* tetragonal MnAuAg [I4mm, no. 107]: DFT (LDA) total magnetic moment per formula unit 3.96 μB